Computed values

* MoO3 (space group Pc): r2SCAN largest electro-optic tensor element rij 37.5 pm/V, maximum n³r 441 pm/V, max. EO figure of merit n³r/εr (εr parallel to the field) 24.6 pm/V
* alpha-Bi(SeO3)Cl: r2SCAN largest electro-optic tensor element rij 4.00 pm/V, maximum n³r 30.8 pm/V, max. EO figure of merit n³r/εr (εr parallel to the field) 1.86 pm/V
* cubic Tl3VSe4 (space group I-43m): r²SCAN and r²SCAN+rVV10 largest electro-optic tensor element rij 1.86 pm/V, maximum n³r 46.8 pm/V, max. EO figure of merit n³r/εr (εr parallel to the field) 2.27 pm/V, refractive index (RI) 2.931
* tetragonal ZnBeTe2 (space group I-42d): r²SCAN and r²SCAN+rVV10 largest electro-optic tensor element rij 1.96 pm/V, maximum n³r 39.5 pm/V, max. EO figure of merit n³r/εr (εr parallel to the field) 4.23 pm/V
* CaAgScF6 (space group P42nm): r2SCAN largest electro-optic tensor element rij 0.46 pm/V, maximum n³r 1.66 pm/V, max. EO figure of merit n³r/εr (εr parallel to the field) 0.26 pm/V
* tetragonal Ag2MgSiS4 (space group I-42m): r2SCAN largest electro-optic tensor element rij 1.64 pm/V, maximum n³r 20.4 pm/V, max. EO figure of merit n³r/εr (εr parallel to the field) 2.63 pm/V
* triclinic CeHf3O8 (space group P1): r2SCAN largest electro-optic tensor element rij 7.00 pm/V, maximum n³r 86.3 pm/V, max. EO figure of merit n³r/εr (εr parallel to the field) 2.72 pm/V
* monoclinic Zn2Ge2As3P (space group C2): r2SCAN largest electro-optic tensor element rij 4.26 pm/V, maximum n³r 192 pm/V, max. EO figure of merit n³r/εr (εr parallel to the field) 13.4 pm/V
* orthorhombic dicesium trisulfide (Cs2S3) (space group Cmc21): r²SCAN and r²SCAN+rVV10 largest electro-optic tensor element rij 9.13 pm/V, maximum n³r 64.0 pm/V, max. EO figure of merit n³r/εr (εr parallel to the field) 9.86 pm/V
* rhombohedral SrCaSeS (space group R3m): r²SCAN and r²SCAN+rVV10 largest electro-optic tensor element rij 0.18 pm/V, maximum n³r 1.86 pm/V, max. EO figure of merit n³r/εr (εr parallel to the field) 0.18 pm/V
* monoclinic lanthanum calcium borate (CaLa2B10O19) (space group C2): r2SCAN largest electro-optic tensor element rij 1.60 pm/V, maximum n³r 8.06 pm/V, max. EO figure of merit n³r/εr (εr parallel to the field) 0.96 pm/V
* tetragonal BaAg2GeS4 (space group I-42m): r2SCAN largest electro-optic tensor element rij 3.00 pm/V, maximum n³r 43.5 pm/V, max. EO figure of merit n³r/εr (εr parallel to the field) 4.09 pm/V
* Ag2WSe4 (space group I-42m): r²SCAN and r²SCAN+rVV10 largest electro-optic tensor element rij 3.54 pm/V, maximum n³r 64.3 pm/V, max. EO figure of merit n³r/εr (εr parallel to the field) 8.82 pm/V
* monoclinic K3Na2LiTeO6 (space group Cc): r2SCAN largest electro-optic tensor element rij 1.28 pm/V, maximum n³r 5.78 pm/V, max. EO figure of merit n³r/εr (εr parallel to the field) 0.58 pm/V
* monoclinic ordered Mg0.5Cd0.5Se (space group Cm): r²SCAN and r²SCAN+rVV10 largest electro-optic tensor element rij 2.07 pm/V, maximum n³r 24.6 pm/V, max. EO figure of merit n³r/εr (εr parallel to the field) 2.97 pm/V
* SrGa2O4 (space group P21): r2SCAN largest electro-optic tensor element rij 1.86 pm/V, maximum n³r 10.3 pm/V, max. EO figure of merit n³r/εr (εr parallel to the field) 1.08 pm/V